Simulation summary

Mn2Al3 (P4132), neutral point defect V(Al), Al-rich conditions by r2SCAN meta-GGA -> defect formation enthalpy ΔHf 1.32 eV
SmTe3 (Cmcm), neutral Sm vacancy, Sm-rich by r2SCAN+rVV10 -> defect formation enthalpy ΔHf 6.58 eV
Ru2CoCu2Al5 (P4mm), neutral Al-on-Ru antisite (next to 8 Al, 1 Co and 5 Ru), 40-atom cell, from the pure elements by r2SCAN meta-GGA -> defect formation enthalpy ΔHf 0.39 eV
chalcopyrite MgSiP2, neutral point defect V(Mg), Mg-rich conditions by r2SCAN meta-GGA -> defect formation enthalpy ΔHf 4.29 eV